Simulation summary

With r²SCAN, we obtain for Zr6Rh7Ga16 in Fm-3m a density of states at the Fermi level of 0.56 per eV per atom.
Calculations on Na2SrV4O12 in P4/nbm with r²SCAN yield a convex hull distance ΔE_hull of 0.0 meV atom⁻¹, an energy of cohesion of 5.65 eV atom⁻¹ and a mass density of 3.17 g cm⁻³.
Calculations on HfZrTi in P-6m2 with r²SCAN yield an electron occupation of the 5d subshell per hafnium atom of 2.9, a barycentre of the filled part of the Hf 5d band referenced to the Fermi energy of -1.73 eV, an electron occupation of the 4d subshell per zirconium atom of 3.3, a barycentre of the filled part of the Zr 4d band referenced to the Fermi energy of -1.61 eV, an electron occupation of the 3d subshell per titanium atom of 2.9 and a barycentre of the filled part of the Ti 3d band referenced to the Fermi energy of -1.25 eV.
With HSE06 + spin-orbit coupling, we obtain for electrons as charge carriers in Sn5O6 in P21/c an absolute Seebeck coefficient S(T = 600 K) at doping level N = 1e+18 cm⁻³ of -596 μV K⁻¹, an absolute Seebeck coefficient S(T = 600 K) at doping level N = 1e+19 cm⁻³ of -398 μV K⁻¹, an absolute Seebeck coefficient S(T = 600 K) at doping level N = 1e+20 cm⁻³ of -208 μV K⁻¹ and an absolute Seebeck coefficient S(T = 600 K) at doping level N = 1e+21 cm⁻³ of -67 μV K⁻¹.